C15 YNi₂ / r2SCAN / total magnetic moment 0.00 μB/formula unit
PuIn (P4/mmm) / TM (remark: other calculations of this phase find no net moment) / total spin moment 5.73 μB per formula unit
USi3 (Pm-3m) / PBE0 (remark: in its own antiferromagnetic order) / magnetic moment 0.00 μB per formula unit
Na₅C₄S₂ (Immm) / r2SCAN / net moment 0.00 μB/formula unit